We ran r2SCAN on K₃Tl₂InI₆ [Cm] and found that its calculated band gap is 2.93 eV.
We ran PBEsol on KU₂Se₆ [Immm] and found that its energy of formation is -1.02 eV per atom.
We ran LDA on HfMoSb4 [Cm] and found that its net moment is 0.00 μB per atom.
We ran r²SCAN+rVV10 on CoNbTe₂ [P2₁/c] and found that its elastic constant (C44) is 21.6 GPa, its elastic constant (C55) is 33.0 GPa, its elastic constant (C66) is 8.6 GPa, its elastic constant (C15) is -11.8 GPa, its elastic constant (C25) is -11.4 GPa and its elastic constant (C35) is -31.5 GPa.
We ran r2SCAN on Ba₂GeBi₂ [P2₁/c] and found that its r2SCAN gap without the coupling is 0.28 eV.
We ran r2SCAN on Ca₂LaIn₃ [Cmmm] and found that its absorption of a small sphere in water (400 to 700 nm) is 19 μm²/μm³ and its absorption of a small sphere in water (700 to 1350 nm) is 5.7 μm²/μm³.
We ran PET-OMat-S (machine-learned potential) on ZrNi₂Cd₃ [P6/mmm] and found that its energy of formation is 0.09 eV per atom.
When CoSn(PO₄)₂ [C2/m] is calculated with r²SCAN+U, the net moment is 0.00 μB per atom.